First-principles data

Fe7Ni2 (P-31m) by r2SCAN+rVV10 → cell volume V (Z = 1) 104.7 Å³